Calculated properties

When Ba2MgGa2P4 (space group C2/m) is calculated with r2SCAN meta-GGA, the C11 is 77.4 GPa, the C12 is 24.1 GPa, the C13 is 32.1 GPa, the C22 is 130 GPa, the C23 is 29.1 GPa and the C33 is 112 GPa.
We ran r2SCAN meta-GGA on La2Ni12P5 (space group P21/m) and found that its number of electrons in occupied 3p states per P atom is 3.8 and its centroid of the occupied P 3p PDOS (E_F = 0) is -5.25 eV.